Simulation summary

We ran r²SCAN+rVV10 on CaRu2Al2B (P4/mmm) and found that its conventional cell volume (Z = 1) is 96.30 Å³ and its volume per atom is 16.05 Å³.

We ran r2SCAN meta-GGA on Tm5Rh4Ge10 (#127) and found that its unit-cell volume (Z = 2) is 704.5 Å³.

When CeRu2P2 (I4/mmm) is calculated with r2SCAN meta-GGA, the volume of the conventional unit cell (10 atoms) is 161.6 Å³.

We ran DFT (PBE) on Pb4TeSe3 (#221) and found that its unit-cell volume (8 atoms) is 251.9 Å³.

We ran r2SCAN meta-GGA on Ruddlesden-Popper Sr3Cr2O7 (I4/mmm) and found that its conventional cell volume is 291.1 Å³, its number of formula units Z is 2 and its volume per atom is 12.13 Å³.

When Na2Cd3SeS3 (#160) is calculated with DFT (PBEsol), the conventional cell volume (hexagonal axes, 27 atoms) is 683.4 Å³.

When Ti2NbW3Al10 (P4mm) is calculated with DFT-LDA, the volume of the unit cell is 239.2 Å³, the number of atoms in the cell is 16 and the volume per atom is 14.95 Å³.

When PbFI (P4/nmm) is calculated with rev-vdW-DF2, the cell volume V (Z = 2) is 165.1 Å³ and the volume per atom is 27.52 Å³.